FeIn2Si [P42/mnm]
functional: DFT-r2SCAN
unit cell volume: 309.4 Å³
number of atoms in the cell: 16

La2GeCl2 [P-3m1]
functional: r2SCAN+rVV10
unit cell volume (5 atoms): 144.1 Å³

CN8Si5 [F-43m]
functional: PET-OMAD-S (machine-learned potential)
unit cell volume: 433.9 Å³
number of atoms in the cell: 56

24R-SiC [R3m]
functional: PET-MAD-S 1.6 (machine-learned potential)
unit cell volume (hexagonal axes, Z = 24): 496.7 Å³

Ir3MoPt2 [C2/m]
functional: DFT-HSE06
unit cell volume (12 atoms): 173.7 Å³

ZnGa2S4 [P-42m]
functional: PET-OMAD-S (machine-learned potential)
unit cell volume (Z = 1): 141.6 Å³

GaIn3SSe3 [Pm]
functional: PBE+D3(BJ)
unit cell volume: 218.0 Å³
number of atoms in the cell: 8

N4SiSnZn2 [Pmn21]
functional: DFT-r2SCAN
unit cell volume: 187.7 Å³
number of atoms in the cell: 16
volume per atom: 11.73 Å³

ZrTa2Tc2Os [Cmmm]
functional: DFT-r2SCAN
unit cell volume (Z = 2): 197.4 Å³

GeMnRhZr [F-43m]
functional: DFT-r2SCAN
unit cell volume (16 atoms): 234.3 Å³

Ag3C6LiNa2 [R32]
functional: DFT-r2SCAN
unit cell volume (hexagonal axes, Z = 3): 710.2 Å³

Fe4RuTi5 [P4/m]
functional: DFT-r2SCAN
unit cell volume (Z = 1): 130.6 Å³

Te2Ti3 [I4/mmm]
functional: HSE06+D3(BJ)
unit cell volume: 195.7 Å³
number of formula units Z: 2

Pb2SSnTe2 [Imm2]
functional: DFT-r2SCAN
unit cell volume: 378.6 Å³
number of formula units Z: 2

Ca4Mg [P-421c]
functional: PET-OMat-S (machine-learned potential)
unit cell volume: 392.8 Å³
number of formula units Z: 2

In2O [Pn-3m]
functional: r2SCAN+rVV10
unit cell volume (6 atoms): 125.7 Å³
volume per atom: 20.95 Å³

AgGaSc [P-6m2]
functional: DFT-PBEsol
unit cell volume (3 atoms): 53.58 Å³

Tl4HgF4 [I4/m]
functional: r2SCAN+rVV10
unit cell volume (Z = 2): 396.2 Å³

zinc-blende HgSe
functional: DFT (LDA)
unit cell volume: 223.8 Å³
number of atoms in the cell: 8
volume per atom: 27.97 Å³

Al4CuNi3 [P4/mmm]
functional: DFT-PBEsol
unit cell volume: 95.92 Å³
number of formula units Z: 1

LuAlB4 [Cmmm]
functional: DFT-r2SCAN
unit cell volume: 234.5 Å³
number of atoms in the cell: 24
volume per atom: 9.770 Å³

C3HfN3Ti5 [Cm]
functional: DFT-PBEsol
unit cell volume (Z = 2): 240.2 Å³

CuGd2 [I4/mmm]
functional: DFT-r2SCAN
unit cell volume: 149.9 Å³
number of atoms in the cell: 6
volume per atom: 24.98 Å³

Cd2TaN3 [C2/m]
functional: PET-OMAD-S (machine-learned potential)
unit cell volume: 296.1 Å³
number of atoms in the cell: 24

CdMgSeTe [R3m]
functional: TM
unit cell volume (hexagonal axes): 361.9 Å³
number of formula units Z: 3

Cr5KSe4Te4 [C2/m]
functional: DFT-r2SCAN
unit cell volume (28 atoms): 681.8 Å³
volume per atom: 24.35 Å³

CsTe3YZn [Cmcm]
functional: DFT-PBE
unit cell volume: 902.9 Å³
number of atoms in the cell: 24

Co4Ir3 [I4/mmm]
functional: DFT-PBEsol
remark: doubtful: it relaxed to a cell whose proportions differ from the given one's by over 8%
unit cell volume (14 atoms): 169.0 Å³

GeSb2Sc2Se7 [P-3m1]
functional: vdW-DF-C09
unit cell volume: 301.0 Å³
number of atoms in the cell: 12

AgSi2V [P4/mmm]
functional: DFT-HSE06
unit cell volume: 58.66 Å³
number of formula units Z: 1

NbNi2Sn2Y [R3m]
functional: DFT-r2SCAN
unit cell volume (hexagonal axes, Z = 3): 350.5 Å³

MgPb2Se3 [P-3m1]
functional: DFT-r2SCAN
unit cell volume (Z = 1): 158.6 Å³